Simulation summary

| compound | space group | system | method | remark | result |
|---|---|---|---|---|---|
| Ag4Zn2Ga | Cmmm, orthorhombic | - | r²SCAN | metallic, and in good metals electrons carry most of the heat | bulk over shear modulus 3.23; longitudinal sound speed 3.84 km/s; transverse sound speed 1.80 km/s; mean sound speed 2.02 km/s; Debye temperature 234 K; minimum lattice thermal conductivity 0.62 W/(m K) |
| AuZn4 | I4/mmm, tetragonal | - | MS-B86bl | - | volume 15 Å³ per atom |
| KNa2CuO2 | I4mm, tetragonal | - | r²SCAN | - | mean phonon frequency (K) 108 cm-1; mean phonon frequency (Na) 202 cm-1; mean phonon frequency (Cu) 177 cm-1; mean phonon frequency (O) 351 cm-1 |
| NaSrFeF6 | P212121, orthorhombic | - | r2SCAN+U | - | quadrupole coupling size (Sr) 17.4 MHz; highest NQR line (Sr) 2.86 MHz; field gradient Vzz (Fe) -1.31 ×10²¹ V/m²; field gradient's asymmetry (Fe) 0.63 |
| Y2HfTiN2O4 | C2, monoclinic | - | r²SCAN | - | mean electron effective mass 0.87 electron masses |
| Ni3FeSe4 | P-43m, cubic | - | r2SCAN+U and HSE06 | - | highest polar longitudinal frequency 286 cm-1 |
| two-layer pseudowollastonite (CaSiO3) | - | (1 1 -1) surface plane, O-terminated, with SiO, O and Ca beneath | r²SCAN | - | surface energy 0.9 J/m² |
| LiTl2RhBr6 | P-3m1, trigonal | - | r2SCAN+rVV10 | - | formation energy -1.0 eV per atom |
| NaTl2NpCl8 | P2/m, monoclinic | - | r2SCAN+rVV10 | - | formation energy -1.7 eV per atom |
| Ag2MgSiTe4 | I-42m, tetragonal | Ag vacancy diffusion, ion charge: 1, path: the easiest | r2SCAN+rVV10 on a learned potential's paths | - | migration barrier 0.63 eV |
| Mg2Ni3Si | R-3m | - | r²SCAN | - | resistivity at 300 K 13 μΩ cm |
| YCo2CmO6 | Pmc21, orthorhombic | - | r2SCAN+U shifted to the HSE06 gap | - | theoretical onset above band gap 0.27 eV; onset of direct absorption at 10 per μm 3.41 eV; direct absorption at 589 nm 0.00 per μm; efficiency of an ideal solar cell 0.5 μm thick by direct absorption 6.1 % |
| tetragonal NbRu(110)/cubic Au(111) junction | - | - | r2SCAN+rVV10 | - | work of separation 3.40 J/m²; shortest distance across 2.69 Å; contact potential -0.643 eV |
| Cu6WO6F6(11-23) surface | R-3, rhombohedral | - | r²SCAN | - | surface energy 0.6 J/m² |
| Ca2Pt2Si | Fdd2, orthorhombic | - | r²SCAN | - | volume 21 Å³ per atom |
| Ba2LaGaTe5 | P-1, triclinic | - | r2SCAN+rVV10 shifted to the HSE06 gap | - | refractive index at 589 nm (at 16° from a) 3.01; refractive index at 589 nm (at 13° from b) 3.07; refractive index at 589 nm (at 38° from c) 3.11 |
| cubic Rh(110)/cubic TiIr3(110) junction, lattice match 3 | - | - | r2SCAN+rVV10 | - | work of separation 6.46 J/m²; shortest distance across 2.66 Å; contact potential -0.225 eV |
| Cs6AuCl5 | C2/m, monoclinic | - | r2SCAN+rVV10 shifted to the HSE06 gap | - | onset of direct absorption at 1 per μm 4.47 eV; theoretical onset above band gap 0.02 eV; onset of direct absorption at 10 per μm 4.57 eV; direct absorption at 589 nm 0.00 per μm; efficiency of an ideal solar cell 0.5 μm thick by direct absorption 0.0 % |
| La3OS2 | P-3m1, trigonal | - | r²SCAN | - | mean Bader basin volume (La) 22.2 Å³; mean Bader basin volume (O) 14.5 Å³; mean Bader basin volume (S) 26.8 Å³ |
| Zn(BF4)2 | C2/m, monoclinic | - | r2SCAN+rVV10 | - | elastic constant (C46) -4.3 GPa |
| Ni3Rh2 | I4/mmm | - | r²SCAN | - | electrons per atom (filled shells, Ni 3d) 8.7; band centre from the Fermi level (filled shells, Ni 3d) -2.31 eV; electrons per atom (filled shells, Rh 4d) 8.3; band centre from the Fermi level (filled shells, Rh 4d) -3.10 eV |
| BaCaAu2 | P4/mmm, tetragonal | - | PET-OMat-S (machine-learned potential) | - | volume 28 Å³ per atom |
| MnNiRuSn | F-43m, cubic | - | r²SCAN | metallic, and in good metals electrons carry most of the heat | bulk over shear modulus 2.45; longitudinal sound speed 5.36 km/s; transverse sound speed 2.76 km/s; mean sound speed 3.09 km/s; Debye temperature 377 K; minimum lattice thermal conductivity 1.0 W/(m K) |
| Ba3Ta2O8 | R-3m, rhombohedral | - | MACE-MPA-0 (machine-learned potential) | - | lowest optical phonon at the zone centre (negative if imaginary) -82.72 cm⁻¹ |
| Hf3Ge2 | P4/mbm | - | r²SCAN | - | mean phonon frequency (Hf) 121 cm-1; mean phonon frequency (Ge) 195 cm-1 |
| Sc3Mg2Ag | P4/mmm, tetragonal | - | r²SCAN | - | elastic constant (C11) 87.9 GPa; elastic constant (C12) 50.2 GPa; elastic constant (C13) 50.0 GPa; elastic constant (C33) 68.6 GPa; elastic constant (C44) 53.2 GPa; elastic constant (C66) 52.4 GPa |
| Sc2ZrCu | P4/mmm, tetragonal | - | r²SCAN | - | interband ε2 (0.5 eV) 57; interband ε2 (0.75 eV) 44; interband ε2 (1 eV) 34; interband ε2 (1.25 eV) 29; interband ε2 (1.5 eV) 24; interband ε2 (2 eV) 16 |
| Rb3SeF | Pm-3m, cubic | - | r2SCAN+rVV10 | - | theoretical band gap 2.6 eV |
| Ca3Dy2UN6 | C2/m, monoclinic | - | r²SCAN | - | distance to the next valence band 0.00 eV |
| K2OsO2Br2Cl2 | Fmmm, orthorhombic | - | HSE | - | theoretical band gap 3.3 eV |
| In5As2Sb3 | C2/m, monoclinic | - | GGA-PBEsol | - | lattice constant a 7.091 Å; lattice constant b 4.094 Å; lattice constant c 17.71 Å |
| LaSnF7 | P21, monoclinic | - | r²SCAN | - | bulk modulus 35 GPa |